Computed values

When NbPt (100) [Pmma] (4.6-Å-thick slab) is calculated with PBEsol+DMFT, the γel is 7.858 mJ/(mol K²).
When Ba2GaBiP [P21/m] is calculated with r²SCAN+rVV10, the hull distance is 49 meV atom⁻¹, the E_coh is 3.70 eV/atom, the total density of states (TDOS) at EF is 0.42 per eV per atom, the unrenormalised electronic heat capacity coefficient is 4.90 mJ/(mol K²), the crystal density is 5.61 g/cc and the heat of formation with spin-orbit effects included is -0.973 eV/atom.
We ran r2SCAN meta-GGA on LiPb2MnO6 [R3] and found that its hull distance is 64 meV atom⁻¹, its E_coh is 4.24 eV/atom, its total density of states (TDOS) at EF is 0.10 per eV per atom, its unrenormalised electronic heat capacity coefficient is 2.4 mJ/(mol K²), its crystal density is 7.99 g/cc and its heat of formation with spin-orbit effects included is -1.435 eV/atom.
We ran r2SCAN meta-GGA on Y4RuZn3 [Pmmm] and found that its hull distance is 10 meV atom⁻¹, its E_coh is 3.79 eV/atom, its total density of states (TDOS) at EF is 0.73 per eV per atom, its unrenormalised electronic heat capacity coefficient is 13.68 mJ/(mol K²) and its crystal density is 6.22 g/cc.
When Ca5In3 [P-62m] is calculated with r2SCAN meta-GGA, the hull distance is 31 meV atom⁻¹, the E_coh is 2.67 eV/atom, the total density of states (TDOS) at EF is 0.24 per eV per atom, the unrenormalised electronic heat capacity coefficient is 4.64 mJ/(mol K²) and the crystal density is 3.75 g/cc.
We ran PBEsol+DMFT on Ti2Nb6C4AsP3 [Cm] and found that its γel is 11.46 mJ/(mol K²).
When HfTiCoIn [P4mm] (-2% uniaxial strain parallel to [110]) is calculated with PBEsol+DMFT, the γel is 17.408 mJ/(mol K²).
We ran r2SCAN meta-GGA on Ti5Mn4Cu [P4/mmm] and found that its hull distance is 10 meV atom⁻¹, its E_coh is 4.14 eV/atom, its total density of states (TDOS) at EF is 0.93 per eV per atom, its unrenormalised electronic heat capacity coefficient is 21.9 mJ/(mol K²) and its crystal density is 6.32 g/cc.
We ran r²SCAN+rVV10 on MgC2S2O6F6 [R-3] and found that its vib. entropy (50 K) is 44 J/(mol K), its vib. entropy (100 K) is 109 J/(mol K), its vib. entropy (200 K) is 224 J/(mol K), its vib. entropy (298 K) is 318 J/(mol K), its vib. entropy (600 K) is 537 J/(mol K) and its vib. entropy (1000 K) is 729 J/(mol K).
When Zr2PS2 [R-3m] is calculated with r²SCAN+rVV10, the hull distance is 36 meV atom⁻¹, the E_coh is 6.01 eV/atom, the total density of states (TDOS) at EF is 0.34 per eV per atom, the unrenormalised electronic heat capacity coefficient is 4.05 mJ/(mol K²) and the crystal density is 4.40 g/cc.
We ran PET-OMAD-S (machine-learned potential) on β-SrBr2 [Fm-3m] and found that its mean coefficient of linear thermal expansion at room temperature is 27.59 ppm/K, its overall Grueneisen parameter (T = 300 K) is 2.034, its Cp (300 K) is 77.28 J/(mol K) and its 298.15 K entropy is 143.13 J/(mol K). In experiments on SrBr2 (P4/n), the heat capacity is 18.01 cal/(mol K) (298 K) and the standard entropy is 135.1 J/(mol K) (298 K).
We ran PBEsol+DMFT on LaNiAl3 [I-4m2] and found that its γel is 7.395 mJ/(mol K²).